First-principles data

r²SCAN run on trigonal Mn3Co2Ge5 (space group P3m1) finished: density = 6.78 g/cm^3, energy above the convex hull of competing phases = 102 meV/atom, E_coh per atom = 3.93 eV atom⁻¹, density of states at the Fermi level = 0.35 per eV per atom